Computed values

Task: estimate the r2SCAN+rVV10 result for Na2LiNpCl8 (space group P2/m).
Answer: electron density of states mass 5.6 m_e, effective density of conduction states at 300 K 3.4e+20 per cm³, distance to the next conduction band of its spin 0.07 eV, distance to the conduction bottom of the other spin 0.76 eV, hole mass 10 m_e and hole density of states mass 6.1 m_e

Task: estimate the r2SCAN result for Ca$_2$Au$_3$As (space group Fmmm).
Answer: density 9.15 g/cm³, energy above competing phases 36 meV/atom, cohesive energy 3.73 eV/atom and states at Fermi level 0.33 per eV per atom